PBE+SOC run on In (Im-3m) finished: cell volume V (2 atoms) = 55.45 Å³, volume per atom = 27.72 Å³